r2SCAN+U run on orthorhombic KNa₂CrO₄ in I222 finished: mean K Bader volume = 19.4 Å^3, mean Na Bader volume = 9.0 Å^3, mean Cr Bader volume = 7.7 Å^3, mean O Bader volume = 18.3 Å^3